Computed values

compound & symmetry & functional & result & measured \\
\hline
tetragonal CuMoF₈ & I-4m2 & r2SCAN+U & crystallographic density D_x 4.24 g/cm³ & - \\
tetragonal TlInSe₂ & I-4m2 & r2SCAN+rVV10 & crystallographic density D_x 6.91 g/cm³; cohesion energy 3.23 eV per atom & TlInSe2 (tetragonal, I4/mcm): density = 7.18 g/cm³ (single crystal, 293 K) \\
orthorhombic CaCoRh₂Si₂ & Cmmm & r2SCAN & crystallographic density D_x 6.59 g/cm³; cohesion energy 5.28 eV per atom; total density of states (TDOS) at E_F 0.41 per eV per atom & - \\
Ca2Mn4As3P & P-3m1 & r2SCAN+rVV10 & crystallographic density D_x 4.45 g/cm³; ΔE vs. competing phases 3 meV/atom; cohesion energy 4.03 eV per atom & - \\
HfMo2 & Fd-3m & r2SCAN & crystallographic density D_x 11.42 g/cm³; ΔE vs. competing phases -111 meV/atom; total density of states (TDOS) at E_F 0.47 per eV per atom & HfMo2 (phase not stated): density = 11.5 g/cm³ (approximate) \\
triclinic Pb₇Th₃Si₆O₂₅ & P1 & r2SCAN & crystallographic density D_x 7.42 g/cm³; ΔE vs. competing phases 38 meV/atom; cohesion energy 6.01 eV per atom & - \\
BaPbF4 & P4/nmm & rev-vdW-DF2 & crystallographic density D_x 6.59 g/cm³ & - \\
monoclinic Nb₂I₇Br & Cc & r2SCAN+D4 & crystallographic density D_x 5.25 g/cm³ & - \\
hexagonal NaCrS₂ & P6₃mc & PBE & crystallographic density D_x 3.21 g/cm³; ΔE vs. competing phases 1 meV/atom; cohesion energy 3.79 eV per atom & NaCrS2 (caswellsilverite, R-3m): density = 3.3 g/cm³ (calculated from cell, X-ray) \\
monoclinic Ag₂CO₃ & - & r2SCAN+D4 & crystallographic density D_x 6.25 g/cm³; ΔE vs. competing phases -87 meV/atom & density = 6.08 g/cm³ (298 K) \\
BaPdSn & P4/nmm & r2SCAN & crystallographic density D_x 6.66 g/cm³; cohesion energy 3.85 eV per atom; total density of states (TDOS) at E_F 0.88 per eV per atom & - \\
monoclinic Na₂La₂SnSe₅ & C2/m & r2SCAN+rVV10 & crystallographic density D_x 4.99 g/cm³; ΔE vs. competing phases 19 meV/atom; cohesion energy 4.46 eV per atom & - \\
rhombohedral CrRhF₆ & R-3 & PBE & crystallographic density D_x 4.52 g/cm³; ΔE vs. competing phases 15 meV/atom; cohesion energy 4.17 eV per atom & - \\
B20 PtGa & - & PBE & crystallographic density D_x 14.31 g/cm³; ΔE vs. competing phases -39 meV/atom; cohesion energy 4.71 eV per atom; total density of states (TDOS) at E_F 0.22 per eV per atom & - \\
orthorhombic CaNi₃Zn₂ & Cmmm & r2SCAN & crystallographic density D_x 6.61 g/cm³; ΔE vs. competing phases -16 meV/atom; cohesion energy 3.42 eV per atom; total density of states (TDOS) at E_F 0.41 per eV per atom & - \\
HfRuP & P-62m & r2SCAN & crystallographic density D_x 11.55 g/cm³; ΔE vs. competing phases 14 meV/atom; cohesion energy 6.49 eV per atom; total density of states (TDOS) at E_F 0.70 per eV per atom & - \\
monoclinic Na₂CaZn₃As₄ & P2₁/m & r2SCAN+rVV10 & crystallographic density D_x 4.79 g/cm³; ΔE vs. competing phases 28 meV/atom; cohesion energy 2.81 eV per atom; total density of states (TDOS) at E_F 0.04 per eV per atom & - \\
orthorhombic KPO₃ & Pnma & PBE & crystallographic density D_x 2.29 g/cm³; ΔE vs. competing phases 13 meV/atom; cohesion energy 4.99 eV per atom & KPO3 (phase not stated): density = 2.392 g/cm³ \\
hexagonal ScMnBi₂ & P-6m2 & r2SCAN & crystallographic density D_x 8.30 g/cm³; ΔE vs. competing phases 31 meV/atom; cohesion energy 3.37 eV per atom; total density of states (TDOS) at E_F 0.32 per eV per atom & - \\
NdCo4B4 & P42/n & PBE & crystallographic density D_x 7.43 g/cm³; ΔE vs. competing phases -12 meV/atom; total density of states (TDOS) at E_F 0.46 per eV per atom & - \\
tetragonal Zr₄RhCu & P4/nbm & r2SCAN & crystallographic density D_x 7.64 g/cm³; ΔE vs. competing phases -19 meV/atom; cohesion energy 5.73 eV per atom; total density of states (TDOS) at E_F 0.90 per eV per atom & - \\
hexagonal TiAgGa₂ & P-6m2 & PBEsol & crystallographic density D_x 7.662 g/cm³; average nearest-neighbor distance 2.750 Å; a-axis lattice constant 2.909 Å; lattice parameter c 8.727 Å; ⟨d⟩ from the Ga site to its 12 NNs 2.831 Å & - \\
trigonal SrCrHO₂ & P3₁21 & PBE & crystallographic density D_x 5.01 g/cm³; ΔE vs. competing phases 29 meV/atom; cohesion energy 4.65 eV per atom & - \\
rhombohedral RhPt₈B & R3m & r2SCAN & crystallographic density D_x 19.40 g/cm³; cohesion energy 5.78 eV per atom; total density of states (TDOS) at E_F 1.39 per eV per atom & - \\